When FeCoLa2O6 in P4/mmm is calculated with DFT-PBE, the unit-cell volume is 114.6 Å³ and the number of atoms in the cell is 10.

When WSeTe in P6_3mc is calculated with PBE+D3(BJ), the unit-cell volume is 130.8 Å³ and the number of atoms in the cell is 6.